{"formula": "monoclinic Cs2Ag2CaBr6", "sg": "C2/m", "xc": "r2SCAN+rVV10", "VB1–VB2 splitting [eV]": 0.06}
{"formula": "rhombohedral Na3Ho3TeS8", "sg": "R-3m", "xc": "r2SCAN meta-GGA", "VB1–VB2 splitting [eV]": 0.71}
{"formula": "AgNbMoO6", "sg": "P-31c", "xc": "r2SCAN meta-GGA", "VB1–VB2 splitting [eV]": 0.21}
{"formula": "monoclinic Rb2RuO2F4", "sg": "C2/m", "xc": "r2SCAN meta-GGA", "VB1–VB2 splitting [eV]": 1.51}
{"formula": "GaAlSb2", "sg": "P-4m2", "xc": "r2SCAN+rVV10", "VB1–VB2 splitting [eV]": 0.00}
{"formula": "monoclinic C16H14O2", "sg": "P21", "xc": "r2SCAN+rVV10", "VB1–VB2 splitting [eV]": 0.00}
{"formula": "trigonal cesium scandium molybdate", "sg": "P-3m1", "xc": "r2SCAN meta-GGA", "VB1–VB2 splitting [eV]": 0.02}
{"formula": "BeIn2Se4", "sg": "I-42m", "xc": "r2SCAN+rVV10", "VB1–VB2 splitting [eV]": 0.00}
{"formula": "trigonal KNaZn2P2", "sg": "P-3m1", "xc": "r2SCAN meta-GGA", "VB1–VB2 splitting [eV]": 0.00}
{"formula": "triclinic C13H10N4O4", "sg": "P-1", "xc": "r2SCAN+rVV10", "VB1–VB2 splitting [eV]": 0.01}
{"formula": "monoclinic BaGeS2", "sg": "P21/c", "xc": "r2SCAN+rVV10", "VB1–VB2 splitting [eV]": 0.03}
{"formula": "monoclinic C10H12N2O6S2", "sg": "P21/c", "xc": "r2SCAN+rVV10", "VB1–VB2 splitting [eV]": 0.22}
{"formula": "rhombohedral Cu3TaTe3S", "sg": "R3m", "xc": "r2SCAN+rVV10", "VB1–VB2 splitting [eV]": 0.17}
{"formula": "CaBi2S4", "sg": "Pnma", "xc": "r2SCAN+rVV10", "VB1–VB2 splitting [eV]": 0.03}
{"formula": "monoclinic MgCdSe2", "sg": "Cm", "xc": "r2SCAN+rVV10", "VB1–VB2 splitting [eV]": 0.01}
{"formula": "orthorhombic CsKAsP2", "sg": "Fmmm", "xc": "r2SCAN+rVV10", "VB1–VB2 splitting [eV]": 0.77}
{"formula": "monoclinic C5NCl5", "sg": "Pc", "xc": "r2SCAN+rVV10", "VB1–VB2 splitting [eV]": 0.00}
{"formula": "Ca3Ag2Si4O14", "sg": "C2/c", "xc": "r2SCAN meta-GGA", "VB1–VB2 splitting [eV]": 0.00}
{"formula": "orthorhombic cadmium chromate", "sg": "Cmcm", "xc": "r2SCAN meta-GGA", "VB1–VB2 splitting [eV]": 0.09}
{"formula": "monoclinic BiSnF5", "sg": "Cm", "xc": "r2SCAN meta-GGA", "VB1–VB2 splitting [eV]": 1.80}
{"formula": "trigonal RaMgPH", "sg": "P3m1", "xc": "r2SCAN meta-GGA", "VB1–VB2 splitting [eV]": 0.07}
{"formula": "trigonal BaMg2Sb2", "sg": "P-3m1", "xc": "r2SCAN+rVV10", "VB1–VB2 splitting [eV]": 0.00}
{"formula": "orthorhombic Sm2SnS5", "sg": "Pbam", "xc": "r2SCAN meta-GGA", "VB1–VB2 splitting [eV]": 0.00}
{"formula": "monoclinic KPt3AlO8", "sg": "Cm", "xc": "r2SCAN meta-GGA", "VB1–VB2 splitting [eV]": 0.15}